DFT results

tetragonal HfGeS (space group P4/nmm, No. 129)
functional: PET-OMat-S (machine-learned potential)
cell volume: 105.2 Å³
number of formula units Z: 2
volume per atom: 17.53 Å³

monoclinic Ti₂Pt₆Cu₃Ag (space group Cm, No. 8)
functional: DFT (PBEsol)
unit cell volume (Z = 2): 339.9 Å³

monoclinic Zr₈S₃ (space group C2/m, No. 12)
functional: r2SCAN meta-GGA
cell volume V (Z = 8): 1720 Å³

B2 FeRh (space group Pm-3m)
functional: r2SCAN meta-GGA
cell volume (Z = 1): 26.80 Å³
volume per atom: 13.40 Å³

tetragonal Hf₄Ru₅Ga (space group P4/mmm, No. 123)
functional: r2SCAN meta-GGA
volume of the unit cell (10 atoms): 162.0 Å³

cubic MgO (magnesium monoxide) (space group Pm3̄m, No. 221)
functional: r2SCAN meta-GGA
cell volume: 17.92 Å³
number of atoms in the cell: 2
volume per atom: 8.960 Å³

monoclinic Ca₂Zn₂SiGe (space group C2/m, No. 12)
functional: PET-OMat-S (machine-learned potential)
volume of the conventional unit cell: 514.9 Å³
number of atoms in the cell: 24

delta-AuSn (space group P63/mmc)
functional: AM05
cell volume: 91.16 Å³
number of formula units Z: 2

rhombohedral SmBN₂ (space group R3̄m, No. 166)
functional: r2SCAN meta-GGA
cell volume V (hexagonal axes): 182.5 Å³
number of formula units Z: 3

Sm4O4Se3 (space group Amm2)
functional: r2SCAN meta-GGA
unit-cell volume (Z = 2): 423.7 Å³
volume per atom: 19.26 Å³

orthorhombic ZrTiSi₂O₈ (space group Immm, No. 71)
functional: DFT (PBEsol)
volume of the conventional unit cell (24 atoms): 232.7 Å³

RbLiU2S5 (space group I4/mcm)
functional: r2SCAN meta-GGA
cell volume (Z = 4): 835.2 Å³
volume per atom: 23.20 Å³